Computed values

r2SCAN meta-GGA gives Co2 Sn2 Ti1 [Pmmn] a total ms (with SOC) of 0.68 μB per formula unit.